At the HSE06 hybrid DFT level, Sn substituting for In in WZ indium(III) phosphide shows a donor level (1+/0) above Ev of 1.48 eV and a donor level (1+/0) below Ec of 0.00 eV. At the r2SCAN meta-GGA level, Rh3PtZn4 (space group R-3m, No. 166) shows a Rh 4d partial density of states at the Fermi level per eV per Rh atom of 0.66, a Pt 5d partial density of states at the Fermi level per eV per Pt atom of 0.23 and a Zn 3d partial density of states at the Fermi level per eV per Zn atom of 0.016. At the HISS level, KAuSe2 (space group P4/mbm) shows a calculated direct gap Eg,dir of 2.397 eV. According to r²SCAN+rVV10 with HSE06 band edges, F on Te's site in CdBeTe2 (space group I-42d) (in the growth that favours it most) has a ΔEf(q = +1) with the Fermi energy at the VBM of 1.34 eV, a ΔEf(q = 0) with the Fermi energy at the VBM of 2.66 eV, a ΔEf(q = -1) with the Fermi energy at the VBM of 3.52 eV, a ΔEf(q = -2) with the Fermi energy at the VBM of 6.33 eV and a ΔEf(q = -3) with the Fermi energy at the VBM of 8.59 eV.